First-principles data

r²SCAN+rVV10 run on Ag2HgGeSe2S2 (Fmm2) finished: cell volume = 780.5 Å³, number of formula units Z = 4
PBE0+SOC run on In2GaAlAs4 (R3m) finished: unit cell volume (hexagonal axes) = 613.5 Å³, number of atoms in the cell = 24, volume per atom = 25.56 Å³
CHGNet 0.3.0 (machine-learned potential) run on ordered GeS0.5Te0.5 (Cm, No. 8) (remark: doubtful: it relaxed to a cell whose proportions differ from the given one's by over 8%) finished: cell volume V (8 atoms) = 202.5 Å³, volume per atom = 25.32 Å³
PET-OMat-S (machine-learned potential) run on NbRu7 (Fm-3m, No. 225) finished: volume of the unit cell (32 atoms) = 458.4 Å³, volume per atom = 14.32 Å³
r²SCAN run on Ir2GaB (Cmcm) finished: unit-cell volume = 198.1 Å³, number of formula units Z = 4, volume per atom = 12.38 Å³
r²SCAN run on Sr2IrPtSn4 (Amm2, No. 38) finished: volume of the conventional unit cell = 396.8 Å³, number of atoms in the cell = 16
HSE run on diantimony trioxide (Sb2O3) (Fd-3m, No. 227) finished: cell volume (Z = 16) = 1522 Å³
GGA-PBEsol run on Sc2Ga2As3N (I4/mmm, No. 139) finished: unit cell volume (Z = 2) = 280.0 Å³, volume per atom = 17.50 Å³
MACE-MPA-0 (machine-learned potential) run on RuCuZn2 (P4/mmm, No. 123) finished: volume of the conventional unit cell (4 atoms) = 53.58 Å³
PBE+U run on Rb2VOF4 (Cmcm, No. 63) finished: conventional cell volume (Z = 4) = 615.0 Å³, volume per atom = 19.22 Å³
PET-OMat-S (machine-learned potential) run on HgCd5Se2Te4 (P3m1, No. 156) finished: unit cell volume = 411.8 Å³, number of formula units Z = 1
r²SCAN run on Gd3Al5O12 (Ia-3d) finished: volume of the conventional unit cell (160 atoms) = 1774 Å³, volume per atom = 11.09 Å³
r²SCANh run on Ra2HgWO6 (Fm-3m, No. 225) finished: conventional cell volume = 619.2 Å³, number of formula units Z = 4, volume per atom = 15.48 Å³
r²SCAN+U+rVV10 run on Li3MnBr6 (P21/c) finished: unit-cell volume = 478.2 Å³, number of formula units Z = 2, volume per atom = 23.91 Å³
PET-OMAD-S (machine-learned potential) run on ordered AlAs0.8Sb0.2 (Imm2, No. 44) finished: cell volume (20 atoms) = 480.5 Å³, volume per atom = 24.02 Å³
optB86b-vdW run on rock-salt sodium hydride finished: volume of the unit cell = 111.4 Å³, number of formula units Z = 4